Calculated properties

| Compound | Symmetry | Case | Functional | Remark | Result |
|---|---|---|---|---|---|
| D022 VPt3 | I4/mmm | - | PBEsol+DMFT | - | max. long-lived d moment (PM state) 0.649 μB; largest instantaneous d-shell moment m_inst 1.970 μB |
| Cs2RbCdF6 | Fm-3m | - | DFT (r2SCAN) | - | mean Cd spin moment together with the spin it induces in its surroundings 0.34 μB; mean F spin moment together with the spin it induces in its surroundings 0.11 μB |
| MnSiF6 | P21/c | - | hybrid DFT (HSE06) | - | computed bandgap 6.83 eV |
| Y2MgRu | P4/mmm | - | DFT (r2SCAN) | - | unscreened plasma frequency 3.64 eV; Fermi-surface rms average of vF 4.61 ×10⁵ m/s; bulk resistivity × electron mean free path 18.6 ×10⁻¹⁶ Ω m²; minimum unscreened plasma frequency 3.28 eV; plasma frequency along the direction where it is highest 4.26 eV; resistivity × MFP along the best axis 13.8 ×10⁻¹⁶ Ω m² |
| Na3La2UTe6 | C2/m | - | r2SCAN+rVV10 | - | average Bader volume per Na atom 10.3 Å³; average Bader volume per La atom 23.5 Å³; average Bader volume per U atom 24.6 Å³; average Bader volume per Te atom 50.4 Å³ |
| Ca2AuBi | Fm-3m | -2.25% biaxial strain in the (001) plane | SOGGA | without LO-TO splitting | highest-frequency Γ mode without LO–TO splitting 192 cm-1 |
| Pd2PtAg5 | Immm | - | DFT (r2SCAN) | - | unscreened Drude plasma frequency ħω_p 5.51 eV; smallest principal Drude plasma energy ħω_p 4.55 eV; plasmonic quality factor −ε1/ε2 at 633 nm 0.51; opaque-surface solar absorptance α_sol 34 %; T_lum (film thickness 10 nm) 31 %; width of the hyperbolic frequency range 0.00 eV |
| Al2TeO6 | P42/mnm | - | DFT (r2SCAN) | - | phonon contribution to the Helmholtz free energy (T = 50 K) 89 meV atom⁻¹; phonon contribution to the Helmholtz free energy (T = 100 K) 88 meV atom⁻¹; phonon contribution to the Helmholtz free energy (T = 200 K) 84 meV atom⁻¹; phonon contribution to the Helmholtz free energy (T = 298 K) 75 meV atom⁻¹; phonon contribution to the Helmholtz free energy (T = 600 K) 14 meV atom⁻¹; phonon contribution to the Helmholtz free energy (T = 1000 K) -119 meV atom⁻¹ |
| CaLaFeTaO6 | Pc | - | r2SCAN+U | - | modulus of elasticity in shear 60.2 GPa; elastic modulus 160 GPa; Poisson's ratio σ 0.33; ρ_calc 6.75 g/cm³; incompressibility K 156 GPa; universal anisotropic index 0.26 |
| VMnRu2 | Fm-3m | - | DFT (r2SCAN) | - | saturation magnetic polarisation Js 0.88 T; spin polarization at the Fermi level 84 % |
| Ti2Co3CuGa2 | Pn-3m | - | DFT (PBEsol) | - | ρ_calc 8.11 g/cm³; energy relative to the most stable decomposition products 25 meV atom⁻¹; D(EF) 0.47 per eV per atom |
| largely disordered PbZr gate electrode on amorphous HfO2, with 2 interfacial O atoms per nm² | - | - | r2SCAN with HSE06 band edges | a learned potential made the glass; doubtful | p-SBH 4.303 eV |